Simulation summary

[r2SCAN] RbKPdC2 (space group P3m1, trigonal): mean atomic volume = 25.2 Å³ per atom